L10 ZnPt (space group P4/mmm) / r2SCAN / computed energy band gap: 0.00 eV
K2AlTlI6 (space group No. 146) / PBEsol / minimum optical phonon frequency ω_min at the Γ point (imaginary modes negative): 26.71 cm⁻¹ / ⟨ε_∞⟩: 4.513 / orientationally averaged refractive index in the long-wavelength limit: 2.124
C3H2O4 (space group No. 92) / r2SCAN+rVV10 / splitting of the top two valence bands: 0.00 eV
NbRh2Zn (space group No. 123) / PBEsol / minimum optical phonon frequency ω_min at the Γ point (imaginary modes negative): 125.3 cm⁻¹
Sb2S2Te, two-dimensional crystal / r2SCAN+rVV10 / E_vac − E_CBM: 4.82 eV
LaPdZn2In (space group No. 44) / r2SCAN / interband part of Im ε(ω) at a photon energy of 0.5 eV: 91 / interband part of Im ε(ω) at a photon energy of 0.75 eV: 49 / interband part of Im ε(ω) at a photon energy of 1 eV: 36 / interband part of Im ε(ω) at a photon energy of 1.25 eV: 25 / interband part of Im ε(ω) at a photon energy of 1.5 eV: 15 / interband part of Im ε(ω) at a photon energy of 2 eV: 12
Ni4InSb (space group No. 63) / r2SCAN (remark: metallic, and in good metals electrons carry most of the heat) / ratio of bulk to shear moduli (K/G): 2.23 / longitudinal sound velocity: 5.15 km s⁻¹ / transverse sound velocity: 2.73 km s⁻¹ / average sound velocity: 3.05 km s⁻¹ / T_D: 377 K / minimum lattice contribution to the thermal conductivity: 1.0 W m⁻¹ K⁻¹
C22H18CuN10O14S4 (space group P-1), (001) surface, ending in H (out of COH) over half a plane of C, H (out of NH), NH, half a plane of C, N (out of ON), H, H (out of OH) and H, from the bulk band edges / r2SCAN+rVV10 / E_vac − E_CBM: 4.73 eV